Calculated properties

r²SCAN gives Nb$_{3}$Mo$_{2}$Rh (space group Cmmm, no. 65) a resistivity–mean free path product along the worst axis of 20.7 ×10⁻¹⁶ Ω m². r²SCAN predicts that ScHfPt$_{4}$In$_{2}$ (space group P-6m2, no. 187) has a resistivity–mean free path product along the worst axis of 21.2 ×10⁻¹⁶ Ω m². r²SCAN gives V$_{3}$P (space group P4$_{2}$/n, no. 86) a resistivity–mean free path product along the worst axis of 28.4 ×10⁻¹⁶ Ω m². r²SCAN predicts that LaZrCo (space group P4/nmm, no. 129) has a resistivity–mean free path product along the worst axis of 12.3 ×10⁻¹⁶ Ω m². r²SCAN gives YTiMnGe2 (space group I-4m2) a resistivity–mean free path product along the worst axis of 65.0 ×10⁻¹⁶ Ω m². r²SCAN predicts that Ca3Ni2Ge4 (space group C2/m) has a resistivity–mean free path product along the worst axis of 41.5 ×10⁻¹⁶ Ω m². r²SCAN predicts that Ca$_{3}$Cu$_{8}$Zn (space group R3m, no. 160) has a resistivity–mean free path product along the worst axis of 20.9 ×10⁻¹⁶ Ω m². r²SCAN predicts that Pd5Cu2Bi (space group I4/mmm) has a resistivity–mean free path product along the worst axis of 14.0 ×10⁻¹⁶ Ω m². r²SCAN predicts that Zr$_{3}$Ag$_{4}$ (space group I4/mmm, no. 139) has a resistivity–mean free path product along the worst axis of 44.5 ×10⁻¹⁶ Ω m². r²SCAN gives VW$_{4}$Mo (space group C2/m, no. 12) a resistivity–mean free path product along the worst axis of 10.4 ×10⁻¹⁶ Ω m². r²SCAN+rVV10 predicts that PtVTe4 (space group P2/m) has a resistivity–mean free path product along the worst axis of 64.5 ×10⁻¹⁶ Ω m². r²SCAN gives Mn$_{3}$Co (space group Cmcm, no. 63) a resistivity–mean free path product along the worst axis of 33.1 ×10⁻¹⁶ Ω m² and a spin polarisation of the current of 47 %.